DFT results

Ca1 Cd2 Ge2 [I4/mmm, tetragonal], element: Ca by PET-MAD, harmonic, on a structure that the potential relaxed and DFT didn't → edge ratio ν$_{high}$/ν$_{low}$ of the lowest-lying vibrational band gap predicted by an ML potential (1 for a gapless spectrum) 1.32, ZPE (MLIP) 20.7 meV per atom, vibrational contribution to the entropy at T = 298 K (ML potential) 220.5 J/(mol K), calcium phonon band centre from a machine-learned interatomic potential 109 1/cm, mean force constant of Ca from a machine-learned potential 29 N/m, 1D u$_{rms}$ (Ca, 0 K, ML potential) 0.0644 Å